crystal; space group; case; method; result
V(110)/Ca2Ge(011) junction; -; -; r2SCAN+rVV10; "minimum distance across the interface d_min 2.56 Å; potential step due to the interface dipole 2.56 eV"
Bi2O2Se; I4/mmm; +1.5% [001]/[110] shear strain; HSE; "computed lowest direct bandgap 2.186 eV; E(ε) − E(0) 0.141 meV atom⁻¹; tangential stress 0.173 GPa"
MoMg3O6; R3; -; HSE06 with spin-orbit coupling; computed VBM–CBM gap 3.83 eV
Pt9Ti2Zr; P4/mmm; -; r²SCAN; "stiffness matrix element C11 371 GPa; stiffness matrix element C12 193 GPa; stiffness matrix element C13 193 GPa; stiffness matrix element C33 371 GPa; stiffness matrix element C44 139 GPa; stiffness matrix element C66 140 GPa"